Simulation summary

| compound | space group | functional | stabilisation energy of the polar phase relative to the non-polar reference [meV/atom] | ferroelectric switching barrier [meV/atom] |
|---|---|---|---|---|
| Rb4Bi3SbF16 | P1 | PBEsol, an upper bound | 2.7 | 10.4 |
| Bi2Ge4Se7 | R-3m | r2SCAN+D4, an upper bound | 0.0 | 0.0 |